Calculated properties

Compound, Symmetry, Functional, Result
Y4ZnSe3, Pm-3m, r2SCAN meta-GGA, volume-normalised absorption cross-section of a small spherical particle in water over 400–700 nm 26 μm²/μm³; volume-normalised absorption cross-section of a small spherical particle in water over 700–1350 nm 11 μm²/μm³
Ba₄GeSI₂, No. 10, r²SCAN+rVV10, Ba 5d contribution to N(E_F) in states per eV per Ba atom 0.067; Ge 4s contribution to N(E_F) in states per eV per Ge atom 0.00; Ge 4p contribution to N(E_F) in states per eV per Ge atom 0.20; S 3p contribution to N(E_F) in states per eV per S atom 0.00; I 5p contribution to N(E_F) in states per eV per I atom 0.003
film of cubic Li(111) on hexagonal SrAg₅(0001), -, r²SCAN+rVV10, separation work 1.64 J m⁻²; shortest interatomic distance across the interface 2.56 Å; contact potential difference Φ(film) − Φ(substrate) -1.26 eV
MgZnS2, Pca21, r²SCANh, "calculated smallest direct band-gap energy E_g,dir 4.08 eV; ρ 3.03 g/cm³; formation energy ΔE_cp relative to the most competing phases 25 meV atom⁻¹"